Formula, Space group, Theory, Remark, Result
CuTmAs2, "P4/nmm, No. 129", GGA-PBE, not the ground state, conventional cell volume (8 atoms) 150.6 Å³; volume per atom 18.82 Å³
Eu2GeSe4, P21, PBE+U, -, unit cell volume (Z = 2) 411.3 Å³; volume per atom 29.38 Å³
NiHgO2, "R-3m, No. 166", LDA, -, "conventional cell volume (hexagonal axes, Z = 3) 140.9 Å³"
Zn2Re3Eu5, "I2_13, No. 199", PBE+U, -, unit cell volume 1031 Å³; number of formula units Z 4
Pd8Nb, "I4/mmm, No. 139", GGA-PBEsol, -, cell volume V (Z = 2) 265.7 Å³; volume per atom 14.76 Å³
CdZnS2, P3m1, PET-OMat-S (machine-learned potential), -, volume of the conventional unit cell 184.8 Å³; number of formula units Z 2
AgBa2NaO4, "I4/mmm, No. 139", r²SCAN+rVV10, -, unit cell volume 264.6 Å³; number of atoms in the cell 16
Al3In4Sb2As5, "R3m, No. 160", GGA-PBEsol, -, "unit cell volume (hexagonal axes, 42 atoms) 1162 Å³"
FeSi-type RuSi, P213, GGA-PBE, -, conventional cell volume (Z = 4) 106.1 Å³
Zr3C2N, "P6_3/mcm, No. 193", GGA-PBEsol, -, volume of the unit cell (Z = 2) 148.7 Å³
GaCdAgTe3, "Cm, No. 8", r²SCAN+rVV10, -, cell volume V (Z = 2) 380.0 Å³
RhLiNa2H6, "Fm-3m, No. 225", PET-OMAD-S (machine-learned potential), -, unit cell volume 375.3 Å³; number of formula units Z 4
Sn3AlHf5, "P6_3/mcm, No. 193", r²SCAN, -, cell volume 373.7 Å³; number of formula units Z 2; volume per atom 20.76 Å³
Al3Co2Ti3, "P-62m, No. 189", r²SCAN+rVV10, -, unit-cell volume (8 atoms) 115.0 Å³
HgCdTeS, "Cc, No. 9", GGA-PBEsol, -, cell volume V (16 atoms) 471.1 Å³; volume per atom 29.44 Å³
AgNaY2Sr2Se6, "Amm2, No. 38", HSE06, -, conventional cell volume (Z = 2) 630.8 Å³